When the 237Np Mössbauer spectrum of Rb2SrNpO4 (space group P2/m) is calculated with r²SCAN, the Np IS vs. NpAl$_{2}$ is -5 mm/s.

When Np-237 Moessbauer spectrometry of rhombohedral potassium neptunium sulfide (K$_{4}$Np$_{3}$S$_{8}$) (space group No. 166) is calculated with r²SCAN+rVV10, the Np IS vs. NpAl$_{2}$ is -2 mm/s.

We ran r²SCAN+rVV10 on Np-237 Moessbauer spectrometry of monoclinic rubidium lithium neptunium sulfide (Rb$_{2}$LiNpS$_{4}$) (space group No. 10) and found that its Np IS vs. NpAl$_{2}$ is -19 mm/s.

We ran r²SCAN+rVV10 on Np-237 Moessbauer spectrometry of rhombohedral thallium yttrium neptunium sulfide (Tl$_{4}$Y$_{3}$NpS$_{8}$) (space group No. 166) and found that its Np IS vs. NpAl$_{2}$ is 19 mm/s.

When Np-237 Mossbauer data on RbK2NpBr6 (space group P21/c) is calculated with r²SCAN, the Np IS vs. NpAl$_{2}$ is 29 mm/s.

We ran r²SCAN on Np-237 Moessbauer spectrometry of rhombohedral actinium neptunium oxide (Ac$_{6}$NpO$_{12}$) (space group No. 148) and found that its Np IS vs. NpAl$_{2}$ is -59 mm/s.

We ran r²SCAN on the 237Np Mössbauer spectrum of NpN2 (space group Fm-3m) and found that its Np IS vs. NpAl$_{2}$ is -39 mm/s.

When Np-237 Moessbauer spectrometry of rhombohedral rubidium neptunium plutonium sulfide (Rb$_{4}$Np$_{3}$PuS$_{8}$) (space group No. 166) is calculated with r²SCAN+rVV10, the Np IS vs. NpAl$_{2}$ is 23 mm/s.

We ran r²SCAN on the 237Np Mössbauer spectrum of InNpVCl6 (space group P-31c) and found that its Np IS vs. NpAl$_{2}$ is 29 mm/s.

We ran r²SCAN on Np-237 Moessbauer spectrometry of cubic barium neptunium nitride (BaNp$_{2}$N$_{4}$) (space group No. 227) and found that its Np IS vs. NpAl$_{2}$ is -26 mm/s.

We ran r²SCAN on Np-237 Moessbauer spectrometry of tetragonal sodium neptunium tungsten oxide (NaNpW$_{2}$O$_{8}$) (space group No. 82) and found that its Np IS vs. NpAl$_{2}$ is 31 mm/s.